Simulation summary

We ran r2SCAN+rVV10 on C₁₂H₃₄Gd₂N₂O₂₆P₄ [P1̄, triclinic] and found that its total spin moment is 7.00 μB/formula unit. When AgV₃O₈ (silver vanadium oxide) [P2₁/m, monoclinic] is calculated with r2SCAN, the net moment per formula unit is 0.00 μB. When Sr₂RuNbO₆ (strontium ruthenium niobium oxide) [P4/mmm, tetragonal] is calculated with HSE06, the total magnetic moment is 1.17 μB/formula unit. We ran PBEsol on TiMn₂Sb (titanium manganese antimonide) [Fm3̄m, cubic] and found that its magnetic moment per formula unit is 0.93 μB. We ran r2SCAN+rVV10 on Cl₂MoO₅W [P1̄, triclinic] and found that its total magnetic moment is 0.00 μB per formula unit. When the Lu-Ni-Ga compound Lu₃NiGa₅ [P6̄2m, hexagonal] is calculated with r2SCAN, the total magnetic moment is 0.00 μB/formula unit. We ran PBE on the Co-Ni-Cu-In compound CoNiCuIn [F4̄3m, cubic] (remark: another spin order may be lower) and found that its net magnetic moment is 1.26 μB/formula unit. We ran r2SCAN+rVV10 on PbHg₇Cd₂₄Se₃₂ (lead mercury cadmium selenide) [P4̄3m, cubic] and found that its total magnetic moment is 0.00 μB per formula unit. We ran r2SCAN on Nb₂TiVO₈ (niobium titanium vanadium oxide) [Imm2, orthorhombic] (remark: another spin order may be lower) and found that its total magnetic moment per formula unit is 3.00 μB. When CaIrO3-type Fe₂O₃ is calculated with r2SCAN+U, the total spin moment is 0.00 μB/formula unit. We ran r2SCAN on Ba4PbBi3O12 [R-3] and found that its total spin moment is 0.00 μB per formula unit. When NaB2F7 [C2/c] is calculated with r2SCAN+rVV10, the total spin moment is 0.00 μB per formula unit. We ran LDA on the Ir-Co-Pt compound IrCo₂Pt [C2/m, monoclinic] (remark: another spin order may be lower) and found that its total spin moment is 3.53 μB/formula unit. We ran r2SCAN on BaTa2O6 [P4/mmm] and found that its total spin moment is 0.00 μB/formula unit. When BiCaO₆Sb [P312, trigonal] is calculated with r2SCAN, the net magnetisation is 0.00 μB per formula unit. When CsGeClF2 [P21/m] is calculated with r2SCAN+rVV10, the total magnetic moment per formula unit is 0.00 μB. When P₄Pd₃S₂ [Pbca, orthorhombic] is calculated with r2SCAN+rVV10, the net magnetisation is 0.00 μB per formula unit. We ran r2SCAN on BrCuO₂Sr₂ [R3̄m, rhombohedral] and found that its magnetic moment is 0.00 μB per formula unit. When MnCo2In3 [P4/mmm] is calculated with rVV10 (remark: another spin order may be lower), the magnetic moment is 2.48 μB/formula unit. When Li3MnC [P4/nmm] is calculated with r2SCAN, the total spin moment per formula unit is 1.98 μB. When NiRuBeSi [F-43m] is calculated with r2SCAN, the total magnetic moment per formula unit is 0.00 Bohr magnetons. When F₄₈GeIn₇PbSc₇ [P1, triclinic] is calculated with r2SCAN0, the total spin moment is 0.00 μB per formula unit. We ran PBEsol+SOC on UFe₄C₄ (uranium iron carbide) [I4/m, tetragonal] (remark: doubtful: a missing or small moment may come from starting with too little spin, or none) and found that its total spin moment is 0.01 μB/formula unit. When 1T-Li₂MnO₂ is calculated with PBE+U (remark: other calculations of this phase find no net moment), the total magnetic moment per formula unit is 5.0 Bohr magnetons.